Calculations on Y2Ru2Ir3B4 (Fmmm) with r2SCAN meta-GGA yield a field gradient Vzz (B) of 0.96 ×10²¹ V/m², a field gradient's asymmetry (B) of 0.64, a quadrupole coupling size (B) of 0.940 MHz and a highest NQR line (B) of 0.501 MHz.

With r2SCAN meta-GGA, we obtain for Ag2Sc2ZrS6 (P-31m) an energy above hull of 19 meV/atom, a cohesive energy of 4.91 eV/atom and a density of 4.31 g/cm³.

With r²SCAN and HSE06, we obtain for SrCrTeO6 (P-31c) a strongest infrared line of 445 cm-1, a strongest infrared line's intensity of 2085 km/mol, a total infrared intensity of 6546 km/mol and a highest polar longitudinal frequency of 727 cm-1.

With r2SCAN meta-GGA, we obtain for B19 VPt (under uniaxial strain of +1.6% in the [010] direction) (remark: without LO-TO splitting) a highest zone-center phonon frequency of 255 cm⁻¹.

Calculations on K4BiF (Cmcm) with r²SCAN+rVV10 yield a formation energy of -1.32 eV per atom.

With r2SCAN meta-GGA, we obtain for RbBCl3 (Pnnm) a r2SCAN gap without the coupling of 5.38 eV.

With HSE06 with r²SCAN's spin-orbit shift, we obtain for a vertical BiBrTe/GeH heterostructure of monolayers a computed lower sheet's gap of 1.95 eV.

Calculations on Ag(C6H4N2)2(NO3) (C2) with r²SCAN with spin–orbit coupling yield a valence spin splitting of 1 meV and a conduction spin splitting of 0.00 meV.

Calculations on TlTi2Br6 (C2/m) with r²SCAN+U+rVV10 yield a site moments (Ti) of 1.26 μB.

Calculations on Al5P3As2 (Imm2) (under 4 GPa) with HSE06 hybrid DFT yield a computed band gap of 2.04 eV.

Calculations on Y2AuSn (P2_1/m) with r2SCAN meta-GGA yield a width of hyperbolic range of 0.13 eV and a mean interband ε2 from 800 to 2500 nm of 18.

Calculations on Ni2P (Fm-3m) with r2SCAN meta-GGA yield a resistivity at 300 K of 10.1 μΩ cm. As measured, Ni2P (P-62m) has a resistivity of 32 μΩ cm (293 K).

Calculations on SrLa2HfO6 (R3) with r2SCAN meta-GGA yield an electron Frohlich coupling of 2.31, an electron polaron binding of 157 meV, an electron polaron mass of 1.1 m_e, a hole Frohlich coupling of 4.79, a hole polaron binding of 336 meV and a mean longitudinal polar phonon of 66 meV.

With PET-OMat-S (machine-learned potential), we obtain for Mn4CoAl5 (P4/mmm) an elastic constant C44 of 121.9 GPa, a Poisson's ratio (Hill average) of 0.242, a longitudinal speed of sound in a polycrystal of 7.103 km/s, a transverse speed of sound in a polycrystal of 4.142 km/s and an elastic Debye temperature of 582.7 K.

With r²SCAN and r²SCAN+rVV10, we obtain for ZrCl4 (P2/c) a highest polar longitudinal frequency of 432 cm-1.

With r2SCAN meta-GGA, we obtain for Ti3Ta4Nb4 (C2/m) a wavelength (dip in reflectance) of 540 nm and a reflectance (dip in reflectance) of 46 %.